Calculated properties

DFT-r2SCAN run on CoNi2Sn4 (C2/m) finished: ε_1 at 633 nm = 1.8, optical dielectric constant (imaginary part, 633 nm) = 21
DFT-r2SCAN run on Sc4Cd3Al (P4/mmm) finished: ε_1 at 633 nm = -2.6, optical dielectric constant (imaginary part, 633 nm) = 17
DFT-r2SCAN run on TiV4W5 (P4/mmm) finished: ε_1 at 633 nm = 0.26, optical dielectric constant (imaginary part, 633 nm) = 24
DFT-r2SCAN run on In3Sn4 (I4/mmm) finished: ε_1 at 633 nm = -42, optical dielectric constant (imaginary part, 633 nm) = 24